Calculated properties

## Sr3CrN3 (P63/m), holes
HSE06+SOC results
600 K Seebeck coefficient when doped to 1e+18 carriers per cubic centimeter: -10 uV/K
600 K Seebeck coefficient when doped to 1e+19 carriers per cubic centimeter: -10 uV/K
600 K Seebeck coefficient when doped to 1e+20 carriers per cubic centimeter: -9 uV/K
600 K Seebeck coefficient when doped to 1e+21 carriers per cubic centimeter: -5 uV/K

## Zn<sub>3</sub>P<sub>2</sub>S<sub>8</sub> (P-4n2, No. 118), hole self-trapping
r2SCAN results
self-trapping energy E<sub>ST</sub>: 0.15 eV
level energy relative to the VBM (E − E<sub>VBM</sub>): 0.79 eV
lattice deformation energy: 0.64 eV

## BeGeP2 (I-42d)
LDA results
volume per atom: 16.8 Å3/atom

## ScHfCu<sub>2</sub>Al<sub>4</sub> (Amm2, No. 38)
r2SCAN results
Bader partial charge averaged over Sc sites: 1.48 e
Bader partial charge averaged over Hf sites: 1.24 e
Bader partial charge averaged over Cu sites: -2.49 e
Bader partial charge averaged over Al sites: 0.57 e

## LiAcPuO<sub>6</sub> (P312, No. 149)
r2SCAN results
volume per atom: 14.7 Å3/atom

## NiFe<sub>5</sub>(PO<sub>4</sub>)<sub>6</sub> (P1, No. 1)
r2SCAN+U results
electron effective mass m<sub>e</sub>* at 15° to [01−1]: 32 m_0

## LaPtGeSi<sub>2</sub> (I4mm, No. 107)
r2SCAN results
CIELAB lightness L*: 79
a* value: -1
CIELAB b*: 1
chroma C*: 1

## Se2S (C2)
r2SCAN+rVV10 results
total magnetic moment per atom: 0.00 Bohr magnetons per atom

## Na3In(PO4)2 (C2/m), holes
HSE06+SOC results
max. power factor/τ (Seebeck magnitude ≥ 100 μV/K, T = 300 K): 7.2 ×10¹⁰ W/(m K² s)

## PtSnSe (P213)
r2SCAN results
mean Pt on-site force constant: 208 N/m
mean Sn on-site force constant: 171 N/m
mean Se on-site force constant: 145 N/m

## (100) Hf<sub>8</sub>Sn surface (I4/mmm, No. 139), 9.5 Å film
HISS results
workfunction: 3.53 eV

## non-crystalline Ge-Se-Sb-Te (29 at.% Se, 14 at.% Sb and 13 at.% Te, balance Ge)
r2SCAN+rVV10 results
remark: a learned potential made the glass; this method failed its lab check; its conductivities tend to be low
κ<sub>AF</sub> at room temperature: 0.181 W m⁻¹ K⁻¹
thermal diffusivity coefficient at room temperature: 0.129 mm²/s

## KRb3Cu2Au2Cl4Br8 (P-4m2, No. 115)
HSE06 results
E<sub>f</sub>: -1.07 eV/atom

## V2ReCuAs2 (Imma)
LAK results
DOS within ~0.4 eV of E<sub>F</sub>: 0.466 states/eV per atom

## BaCu(TeO3)2 (C2/c)
r2SCAN results
one-dimensional r.m.s. amplitude of vibration of barium atoms at 298 K: 0.128 angstrom
one-dimensional r.m.s. amplitude of vibration of oxygen atoms at 298 K: 0.144 angstrom

## MoZn (P21/m)
r2SCAN+rVV10 results
DOS within ~0.2 eV of E<sub>F</sub>: 0.409 states/eV per atom
mean magnitude of the group velocity on the Fermi surface: 4.441 10⁵ m/s